First-principles data

| Crystal | Space group | Case | Functional | Result |
|---|---|---|---|---|
| BaCuZn$_4$ | C2/m | - | r2SCAN | real part of the dielectric function at 633 nm -7.9; imaginary relative permittivity (2nk) at 633 nm 21 |
| ZnInS2Cl | P-4 | Li on Zn's site | r²SCAN, against HSE06's band edges | dopant acceptor ionisation energy from the valence-band edge 0.49 eV; ionization energy of the deepest defect level, measured from the nearer band edge 0.49 eV |